{"compound": "HgNaO4V", "space_group": "Cmcm, No. 63", "method": "r2SCAN+rVV10", "calculated least direct gap [eV]": 2.71}
{"compound": "F16Sn6Ti", "space_group": "C2/c, No. 15", "method": "HSE06 hybrid DFT", "calculated least direct gap [eV]": 3.55}
{"compound": "sodium zinc antimonide", "space_group": "P4/nmm, No. 129", "method": "HSE06 hybrid DFT", "calculated least direct gap [eV]": 0.07}
{"compound": "Ba2CrO6Sb", "space_group": "P-6m2, No. 187", "method": "r2SCAN+rVV10", "calculated least direct gap [eV]": 2.51}
{"compound": "LuAsO3", "space_group": "R-3", "method": "r2SCAN+rVV10", "calculated least direct gap [eV]": 4.07}
{"compound": "CrNaSe2", "space_group": "R-3m, No. 166", "method": "HSE06 hybrid DFT", "calculated least direct gap [eV]": 2.09}
{"compound": "RbHgScSe3", "space_group": "Cmcm", "method": "HSE06 hybrid DFT", "calculated least direct gap [eV]": 2.18}
{"compound": "FISn", "space_group": "Pnma, No. 62", "method": "HSE06 hybrid DFT", "calculated least direct gap [eV]": 3.06}
{"compound": "magnesium metavanadate", "space_group": "I4/mmm, No. 139", "method": "r2SCAN+U", "calculated least direct gap [eV]": 3.42}
{"compound": "Cd2I6Sr", "space_group": "P-31m, No. 162", "method": "HSE06 hybrid DFT", "calculated least direct gap [eV]": 3.33}
{"compound": "tetragonal yttrium oxide chloride", "space_group": "P4/nmm, No. 129", "method": "HSE06 hybrid DFT", "calculated least direct gap [eV]": 6.58, "density [g/cm³]": 4.60, "energy above competing phases [meV/atom]": 40}
{"compound": "caesium tetraiodoaluminate", "space_group": "P21/c, No. 14", "method": "HSE06 hybrid DFT", "calculated least direct gap [eV]": 4.81, "density [g/cm³]": 3.40}
{"compound": "α-AlF3", "space_group": "R-3c", "method": "HSE06 hybrid DFT", "calculated least direct gap [eV]": 10.52, "experimental value": "band gap = 11.0 eV (approximate value)"}
{"compound": "caesium tungstate", "space_group": "C2/m, No. 12", "method": "HSE06 hybrid DFT", "calculated least direct gap [eV]": 6.29, "density [g/cm³]": 5.06, "energy above competing phases [meV/atom]": -174}
{"compound": "HLi3O4Te", "space_group": "P21/m, No. 11", "method": "HSE06 hybrid DFT", "calculated least direct gap [eV]": 5.19}
{"compound": "CsKHfF6", "space_group": "P3m1", "method": "HSE06 hybrid DFT", "calculated least direct gap [eV]": 9.20, "density [g/cm³]": 4.52, "energy above competing phases [meV/atom]": 18}
{"compound": "Ca7F12", "space_group": "P-1, No. 2", "method": "HSE06 hybrid DFT", "calculated least direct gap [eV]": 1.04}
{"compound": "Rb2NiAs2", "space_group": "Cmcm", "method": "HSE06 hybrid DFT", "calculated least direct gap [eV]": 2.00}
{"compound": "Cu2F12Sr5", "space_group": "C2/m, No. 12", "method": "HSE06 hybrid DFT", "calculated least direct gap [eV]": 3.21}
{"compound": "HfI7TaTe", "space_group": "P-1, No. 2", "method": "HSE06 hybrid DFT", "calculated least direct gap [eV]": 0.98}
{"compound": "BrCl4InTl4", "space_group": "R-3m, No. 166", "method": "r2SCAN+rVV10", "calculated least direct gap [eV]": 2.04}
{"compound": "Br4CdPo2Sb2", "space_group": "P3m1, No. 156", "method": "HSE06+D3", "calculated least direct gap [eV]": 0.97, "density [g/cm³]": 6.53}
{"compound": "BaCdCl4", "space_group": "I41/a", "method": "HSE06 hybrid DFT", "calculated least direct gap [eV]": 5.51}
{"compound": "K2Na2P2Zn", "space_group": "R-3m, No. 166", "method": "HSE06 hybrid DFT", "calculated least direct gap [eV]": 1.60}
{"compound": "Cs2P3", "space_group": "Fmmm", "method": "HSEsol", "calculated least direct gap [eV]": 1.38, "density [g/cm³]": 3.43}
{"compound": "Ag2C6CuN6Na3", "space_group": "C2/m, No. 12", "method": "HSE06 hybrid DFT", "calculated least direct gap [eV]": 3.69}
{"compound": "aluminum monophosphide", "space_group": "Cmc21, No. 36", "method": "HSE06 hybrid DFT", "calculated least direct gap [eV]": 2.93, "experimental value": "AlP (zincblende, F-43m): smallest direct gap = 3.62 eV (298 K)"}
{"compound": "BiClCs2F4", "space_group": "P4/mmm, No. 123", "method": "HSE06 hybrid DFT", "calculated least direct gap [eV]": 4.59}
{"compound": "MgS", "space_group": "F-43m", "method": "r2SCANh", "calculated least direct gap [eV]": 4.73, "density [g/cm³]": 2.07, "energy above competing phases [meV/atom]": 32, "experimental value": "MgS (Fm-3m): density = 2.7 g/cm³"}
{"compound": "Ag2S4Tl2Zr", "space_group": "C222, No. 21", "method": "HSE06 hybrid DFT", "calculated least direct gap [eV]": 2.80}
{"compound": "CdRaSnTe4", "space_group": "I-4, No. 82", "method": "HSE06 hybrid DFT", "calculated least direct gap [eV]": 1.16}
{"compound": "Cr4Na3O12", "space_group": "P1, No. 1", "method": "r2SCAN+U", "calculated least direct gap [eV]": 2.02}